Simulation summary

| crystal | space group | method | result |
|---|---|---|---|
| cubic PtCuAl2 | Fm-3m | DFT (r2SCAN) | volume of the unit cell (Z = 4) 218.8 Å³; volume per atom 13.67 Å³ |
| trigonal ScGe2SbS5 | P3m1 | rev-vdW-DF2 | cell volume V (9 atoms) 192.2 Å³; volume per atom 21.36 Å³ |
| tetragonal Na2ScBiSb | P4/nmm | DFT (PBEsol) | volume of the unit cell (Z = 2) 302.3 Å³ |
| Pb2SnTiO6 | P4/mmm | DFT (PBEsol) | cell volume 127.6 Å³; number of atoms in the cell 10 |